First-principles data

Formula & Symmetry & Method & Result \\
\hline
In2Rh3Nb2 & R-3m & DFT-r2SCAN & occupation n_4d per Nb atom 4.0; band center ε_4d − EF of occupied Nb states -3.27 eV; occupation n_4d per Rh atom 8.2; band center ε_4d − EF of occupied Rh states -3.50 eV; occupation n_5s per In atom 1.1; band center ε_5s − EF of occupied In states -6.49 eV \\
Ba(NH3)2Se2 & P-1 & r²SCAN+rVV10 & occupation n_5p per Ba atom 6.0; band center ε_5p − E_VBM of occupied Ba states -12.39 eV; occupation n_2p per N atom 4.3; band center ε_2p − E_VBM of occupied N states -5.87 eV; occupation n_1s per H atom 0.5; band center ε_1s − E_VBM of occupied H states -7.72 eV \\
Zr4N5 & I4/m & DFT-r2SCAN & occupation n_4d per Zr atom 2.1; band center ε_4d − EF of occupied Zr states -4.36 eV; occupation n_2p per N atom 4.1; band center ε_2p − EF of occupied N states -4.11 eV \\
Rh13Ru3 & Amm2 & DFT-r2SCAN & occupation n_4d per Ru atom 7.1; band center ε_4d − EF of occupied Ru states -3.10 eV; occupation n_4d per Rh atom 8.1; band center ε_4d − EF of occupied Rh states -3.19 eV \\
Ga4Au4La & P4_2/nmc & DFT-r2SCAN & occupation n_5d per La atom 2.0; band center ε_5d − EF of occupied La states -2.53 eV; occupation n_4f per La atom 0.2; band center ε_4f − EF of occupied La states -1.84 eV; occupation n_5d per Au atom 9.5; band center ε_5d − EF of occupied Au states -5.24 eV \\
AuCoSe2 & P6_3/mmc & DFT-r2SCAN & occupation n_3d per Co atom 7.7; band center ε_3d − EF of occupied Co states -2.13 eV; occupation n_5d per Au atom 9.6; band center ε_5d − EF of occupied Au states -3.74 eV; occupation n_4p per Se atom 4.5; band center ε_4p − EF of occupied Se states -4.15 eV \\
CoNiCuSe4 & Imma & DFT-r2SCAN & occupation n_4p per Se atom 4.5; band center ε_4p − EF of occupied Se states -3.88 eV \\
Ag6Au5Ga & C2/m & DFT-r2SCAN & occupation n_4p per Ga atom 2.6; band center ε_4p − EF of occupied Ga states -3.81 eV \\
In9Pd2Mg3 & Immm & DFT-r2SCAN & occupation n_4d per Pd atom 9.4; band center ε_4d − EF of occupied Pd states -3.39 eV; occupation n_5s per In atom 1.1; band center ε_5s − EF of occupied In states -5.89 eV; occupation n_5p per In atom 2.3; band center ε_5p − EF of occupied In states -3.37 eV \\
ZnMnLa2N & P4/mmm & DFT-r2SCAN & occupation n_3d per Zn atom 9.9; band center ε_3d − EF of occupied Zn states -7.23 eV; occupation n_2p per N atom 4.1; band center ε_2p − EF of occupied N states -4.01 eV \\
InCuMgY & F-43m & DFT-r2SCAN & occupation n_5p per In atom 2.9; band center ε_5p − EF of occupied In states -2.38 eV \\
Ag2RbCs2F7 & I4/mmm & DFT-r2SCAN & occupation n_2p per F atom 5.7; band center ε_2p − EF of occupied F states -3.41 eV \\
CuFeMn2N & P4/mmm & DFT-r2SCAN & occupation n_2p per N atom 4.4; band center ε_2p − EF of occupied N states -6.41 eV \\
PdIr2Mg3La3 & P-62m & DFT-r2SCAN & occupation n_5d per La atom 2.4; band center ε_5d − EF of occupied La states -2.38 eV; occupation n_4f per La atom 0.2; band center ε_4f − EF of occupied La states -1.87 eV; occupation n_5d per Ir atom 8.2; band center ε_5d − EF of occupied Ir states -2.35 eV \\
In2ZnIr2NiZr3 & Amm2 & DFT-r2SCAN & occupation n_4d per Zr atom 3.1; band center ε_4d − EF of occupied Zr states -2.52 eV; occupation n_3d per Ni atom 8.9; band center ε_3d − EF of occupied Ni states -1.78 eV; occupation n_5d per Ir atom 8.0; band center ε_5d − EF of occupied Ir states -3.03 eV \\
NbTiGe & I4/mmm & DFT-r2SCAN & occupation n_3d per Ti atom 2.9; band center ε_3d − EF of occupied Ti states -1.54 eV; occupation n_4d per Nb atom 4.4; band center ε_4d − EF of occupied Nb states -2.24 eV; occupation n_4s per Ge atom 1.3; band center ε_4s − EF of occupied Ge states -9.14 eV \\
C18H16Cl2N4Pd & P-1 & r²SCAN+rVV10 & occupation n_2p per C atom 2.8; band center ε_2p − E_VBM of occupied C states -4.92 eV; occupation n_3p per Cl atom 5.5; band center ε_3p − E_VBM of occupied Cl states -1.70 eV \\
In12CoLa4 & Im-3m & DFT-r2SCAN & occupation n_5s per In atom 1.1; band center ε_5s − EF of occupied In states -5.30 eV; occupation n_5p per In atom 1.9; band center ε_5p − EF of occupied In states -2.58 eV \\
Pt5Pd6Mn & Cmmm & DFT-r2SCAN & occupation n_3d per Mn atom 5.4; band center ε_3d − EF of occupied Mn states -2.75 eV; occupation n_4d per Pd atom 9.3; band center ε_4d − EF of occupied Pd states -2.78 eV; occupation n_5d per Pt atom 9.0; band center ε_5d − EF of occupied Pt states -3.01 eV \\
AcCeBa2Se4 & P2/m & r²SCAN+rVV10 & occupation n_5p per Ba atom 6.0; band center ε_5p − EF of occupied Ba states -14.43 eV; occupation n_5d per Ce atom 1.9; occupation n_4f per Ce atom 1.3; band center ε_4f − EF of occupied Ce states -0.77 eV; occupation n_6d per Ac atom 2.2 \\
InPt2Ba & R-3m & DFT-r2SCAN & occupation n_5p per In atom 2.3; band center ε_5p − EF of occupied In states -3.16 eV \\
ErPtGe2 & Immm & DFT-r2SCAN & occupation n_4p per Ge atom 2.8; band center ε_4p − EF of occupied Ge states -3.88 eV \\
AgAlS2O8 & C2/m & DFT-r2SCAN & occupation n_4d per Ag atom 10; band center ε_4d − E_VBM of occupied Ag states -0.80 eV; occupation n_3p per Al atom 0.8; band center ε_3p − E_VBM of occupied Al states -8.14 eV; occupation n_3p per S atom 1.2; band center ε_3p − E_VBM of occupied S states -7.53 eV \\
Au2Nb & P6/mmm & DFT-r2SCAN & occupation n_4d per Nb atom 4.4; band center ε_4d − EF of occupied Nb states -2.53 eV; occupation n_5d per Au atom 9.6; band center ε_5d − EF of occupied Au states -5.40 eV \\